Calculated properties

Sr2MnBi2 (space group P-6m2, No. 187)
functional: DFT (r2SCAN)
magnetic moment: 0.00 μB/formula unit

Y3Ge5Br (space group I-4m2, No. 119)
functional: r2SCAN+rVV10
total magnetic moment: 0.00 μB/formula unit

In3PbBi (space group I4mm)
functional: DFT (r2SCAN)
total spin moment: 0.00 μB per formula unit

K3Ir6Ge5Si (space group Imm2, No. 44)
functional: DFT (r2SCAN)
magnetic moment per formula unit: 0.00 μB

SrFeOTe (space group Cmcm, No. 63)
functional: DFT (PBE)
remark: another spin order may be lower
total spin moment: 3.14 μB per formula unit

Li2BaSiS4 (space group I-42m, No. 121)
functional: r2SCAN+rVV10
net magnetic moment: 0.00 μB/formula unit

W19MoSi4 (space group P4mm, No. 99)
functional: DFT (r2SCAN)
net moment per formula unit: 0.00 μB

CaY4 (space group I4/m)
functional: DFT (r2SCAN)
M_tot per f.u.: 0.00 μ_B

Ag6Zn7 (space group I4/mmm, No. 139)
functional: DFT (PBEsol)
total magnetic moment: 0.00 μB per formula unit

MnGa2O4 (space group Fd-3m)
functional: DFT (r2SCAN)
total magnetic moment: 0.00 μB per formula unit

neodymium oxide bromide (space group P4/nmm, No. 129)
functional: HSEsol
remark: not the ground state
magnetic moment: 3.0 μB per formula unit

Na2BeSiO4 (space group I-4)
functional: hybrid DFT (HSE06)
magnetic moment per formula unit: 0.00 μB